Computed values

Q: What does r2SCAN give for CoI2O6 (P21, monoclinic)?
A: The magnetic moment is 3.00 μB per formula unit.

Task: estimate the HSE06 result for Lu2TiO5 (Ama2).
Answer: magnetic moment 0.00 μB per formula unit

Task: estimate the r2SCAN result for Tb4GaS3 (Pm-3m) (remark: 4f moments left out).
Answer: magnetic moment 0.00 μB per formula unit

Task: estimate the r2SCAN result for Ca4CdS5 (R-3m).
Answer: magnetic moment 0.00 μB per formula unit

Q: What does r2SCAN+rVV10 give for Tl2SiSe3 (P-1)?
A: The magnetic moment is 0.00 μB per formula unit.

Task: estimate the r2SCAN+U result for gamma-iron orthosilicate.
Answer: magnetic moment 0.00 μB per formula unit

Q: What does r2SCAN give for Ti11CrGa6 (P-62m)?
A: The magnetic moment is 4.95 μB per formula unit.

Task: estimate the r2SCAN+rVV10 result for NaMgNpBr6 (P-31c, trigonal).
Answer: magnetic moment 4.00 μB per formula unit

Task: estimate the r2SCAN result for Na2CdCl4 (Pbam, orthorhombic).
Answer: magnetic moment 0.00 μB per formula unit

Q: What does r2SCAN+rVV10 give for RaPbF4 (P4/nmm, tetragonal)?
A: The magnetic moment is 0.00 μB per formula unit.

Q: What does r2SCAN+D4 give for germanium monosulfide (Cmc21, orthorhombic)?
A: The magnetic moment is 0.00 μB per formula unit.

Q: What does r2SCAN give for CoAl3O6 (R-3, rhombohedral)?
A: The magnetic moment is 0.00 μB per formula unit.

Q: What does r2SCAN give for Heusler LuCu2In (Fm-3m)?
A: The magnetic moment is 0.00 μB per formula unit.

Task: estimate the r2SCAN result for Mo3Ge2 (Pnma, orthorhombic).
Answer: magnetic moment 0.00 μB per formula unit

Task: estimate the r2SCAN result for ScPtZn (Cmcm).
Answer: magnetic moment 0.00 μB per formula unit

Task: estimate the r2SCAN result for CrRuIr6 (P4/mmm, tetragonal).
Answer: magnetic moment 0.00 μB per formula unit

Task: estimate the r2SCAN result for RaBaGe (F-43m, cubic).
Answer: magnetic moment 0.00 μB per formula unit

Task: estimate the r2SCAN+rVV10 result for SrMgSbCl (R-3m).
Answer: magnetic moment 0.00 μB per formula unit

Q: What does r2SCAN give for CsIrPtSiAs (Imm2)?
A: The magnetic moment is 0.00 μB per formula unit.

Task: estimate the r2SCAN result for V2RuPt (I4/mmm, tetragonal).
Answer: magnetic moment 0.00 μB per formula unit

Task: estimate the HSE06 result for ErMn2O5 (Pbam, orthorhombic) (remark: 4f moments left out).
Answer: magnetic moment 0.00 μB per formula unit

Q: What does r2SCAN+U give for Mn5SiO12 (Cmmm, orthorhombic)?
A: The magnetic moment is 0.00 μB per formula unit.

Q: What does LDA give for La2MnFeO6 (R-3) (remark: not the ground state)?
A: The magnetic moment is 1.0 μB per formula unit.

Q: What does r2SCAN give for Zr3Sn4Sb2 (C222, orthorhombic)?
A: The magnetic moment is 0.00 μB per formula unit.

Task: estimate the r2SCAN+rVV10 result for Li2CdGeSe4 (Pmn21).
Answer: magnetic moment 0.00 μB per formula unit

Task: estimate the r2SCAN result for Mg2GaO2(BO3) (C2/c).
Answer: magnetic moment 0.00 μB per formula unit

Task: estimate the PBEsol result for Pb2CoZnS4 (P4/mmm) (remark: another spin order may be lower).
Answer: magnetic moment 1.76 μB per formula unit

Task: estimate the r2SCANh result for Ru2Ta3O10 (P42/mnm, tetragonal) (remark: the magnetic order is undecided).
Answer: magnetic moment 1.00 μB per formula unit

Task: estimate the PBE0 result for lithium iron phosphate (Fdd2, orthorhombic) (remark: another spin order may be lower).
Answer: magnetic moment 4.00 μB per formula unit

Task: estimate the r2SCAN+rVV10 result for Ag2CoGe2Te5 (Pc, monoclinic) (remark: the magnetic order is undecided).
Answer: magnetic moment 1.0 μB per formula unit

Q: What does r2SCAN give for TmMg4Ir5 (P4/m, tetragonal) (remark: 4f moments left out)?
A: The magnetic moment is 0.00 μB per formula unit.

Q: What does r2SCAN give for FeCo2Pt (C2/m) (remark: another spin order may be lower)?
A: The magnetic moment is 6.86 μB per formula unit.